Computed values

formula & space group & functional & remark & result \\
\hline
rhombohedral CaNiPd₃O₈ & R-3m & r2SCAN+U & - & magnetic moment per formula unit 0.00 μB \\
LiSmS2 & Fd-3m & v2-sregTM & another spin order may be lower & magnetic moment 5.0 μB/formula unit \\
tetragonal LaMnFePb₂ & I-4m2 & MS1 & not the ground state & magnetic moment per formula unit 6.62 μB \\
AgAl24O36 & P2/m & r2SCAN meta-GGA & - & total spin moment 0.00 μB/formula unit \\
karrooite (MgTi₂O₅) & - & r2SCAN+U & - & magnetic moment 0.00 μB/formula unit \\
cubic NiRu₃ & Fm-3m & r2SCAN meta-GGA & - & total magnetic moment per formula unit 2.82 μB \\
tetragonal CaFe₄Si₂ & P4₂/mnm & r2SCAN meta-GGA & - & net magnetic moment 9.64 μB/formula unit \\
tetragonal Sr₄SbAsO & I4mm & r2SCAN+rVV10 & - & magnetic moment per formula unit 0.00 μB \\
triclinic NiTeSe₅ & P-1 & r2SCAN+rVV10 & - & total magnetic moment per formula unit 0.01 μB \\
triclinic CuMnRh₂F₁₂ & P-1 & AM05 & not the ground state & total spin moment per formula unit 4.06 μB \\
hexagonal YCuO₃ & P6₃/mmc & r2SCAN meta-GGA & - & magnetic moment 0.00 μB per formula unit \\
monoclinic Na₃LiMn₂Br₄Cl₄ & Pm & r2SCANh & another spin order may be lower & net magnetic moment per f.u. 10.00 μB \\
tetragonal KSn₂Cl₅ & I4/mcm & r2SCAN+rVV10 & - & magnetic moment 0.00 μB per formula unit \\
triclinic Ag₃(AsF₆)F₆ & P-1 & r2SCAN meta-GGA & - & net magnetic moment 0.00 μB/formula unit \\
triclinic CuNb₂O₆ & P-1 & TASK & not the ground state & net magnetic moment 1.00 μB per formula unit \\
orthorhombic Li₂NiF₄ & Imma & r2SCAN+U & - & magnetic moment 0.00 μB/formula unit \\
rhombohedral Co₅Al₂ & R-3m & DFT-LDA & another spin order may be lower & magnetic moment 5.94 μB/formula unit \\
cubic K2LiAlF6 & Fm-3m & r2SCAN meta-GGA & - & total spin moment 0.00 μB/formula unit \\
Ti2CuAl3 & P63/mmc & r2SCAN meta-GGA & - & net moment 1.72 μB/formula unit \\
Fe2MnPt3Ni2 & Pmmm & GGA-PBEsol & not the ground state & total magnetic moment 11.37 μB per formula unit \\
monoclinic AgFeF₅ & C2/c & r2SCAN+rVV10 & - & magnetic moment 0.00 μB/formula unit \\
Mn2Co2PdNi3 & Pmm2 & GGA-PBEsol & doubtful; another spin order may be lower & net magnetic moment per f.u. 9.68 μB \\
cubic LaCrReO₆ & F-43m & r2SCAN meta-GGA & - & net magnetic moment 2.00 μB/formula unit \\
LiCuMgSiS4 & I-4 & r2SCAN meta-GGA & - & total magnetic moment per formula unit 0.00 μB \\